DFT results

LDA predicts that Hf$_{3}$VS$_{8}$ in R$\bar{3}$m has a spin polarisation of the electronic states near the Fermi level of 63.60 %.
PBEsol predicts that PuIn$_{2}$ in Fd$\bar{3}$m has a spin polarisation of the electronic states near the Fermi level of 81.62 %, a Hill-averaged shear modulus G$_{H}$ of 29.98 GPa, an isotropic Young's modulus in the Voigt–Reuss–Hill (VRH) scheme of 77.79 GPa, an elastic constant C$_{11}$ of 107.7 GPa, an elastic constant C$_{12}$ of 42.16 GPa and an elastic constant C$_{44}$ of 28.24 GPa.